Computed values

With rev-vdW-DF2, we obtain for Ta5Se2 (space group I4/mmm) a magnetic moment per formula unit of 0.00 μB.
Calculations on SrSiO2(OH)2 (space group Cc) with r2SCAN meta-GGA yield a magnetic moment of 0.00 μB/formula unit.
With GGA-PBEsol, we obtain for CrZrCN (space group R3m) (remark: not the ground state) a total spin moment of 2.13 μB/formula unit.
With r2SCAN meta-GGA, we obtain for Bi6RuO12 (space group P-1) a net moment of 0.00 μB per formula unit.
With r2SCAN+rVV10, we obtain for CaIn (space group I4/mmm) a net magnetic moment of 0.00 μB/formula unit.
Calculations on HVO2 (space group Cmcm) with GGA-PBEsol (remark: another spin order may be lower) yield a total magnetic moment per formula unit of 2.0 μB.
With r2SCAN meta-GGA, we obtain for Cr3CN2 (space group P-62m) a net moment per formula unit of 1.28 μB.
Calculations on CuBi2MnO6 (space group C2/m) with PBEsol+SOC (remark: not the ground state) yield a net moment of 3.85 μB per formula unit.
With r2SCAN meta-GGA, we obtain for La2GaAlN4 (space group I-4) a total magnetic moment of 0.00 μB per formula unit.
Calculations on Dy2RuGa6 (space group Fm-3m) with rev-vdW-DF2 (remark: 4f moments left out) yield a magnetic moment of 0.00 μB per formula unit.
With GGA-PBE, we obtain for Cr5Te8 (space group P-3m1) a net magnetic moment per formula unit of 14.29 μB.
Calculations on Y8Ru3Pd21 (space group Fm-3m) with r2SCAN meta-GGA (remark: the magnetic order is undecided) yield a net moment of 0.00 μB/formula unit.
With TASK, we obtain for PbMn2I6 (space group C2/m) (remark: other calculations of this phase find no net moment) a total spin moment of 10.00 μB per formula unit.
Calculations on Zr6Mn8Ni8Ge7 (space group Fm-3m) with GGA-PBE (remark: another spin order may be lower) yield a magnetic moment of 5.07 μB per formula unit.
With r2SCAN meta-GGA, we obtain for PaBC (space group Cmcm) a magnetic moment of 0.00 μB per formula unit.
With r2SCAN+rVV10, we obtain for Li3EuSb2 (space group P-3m1) a total spin moment of 0.00 μB per formula unit.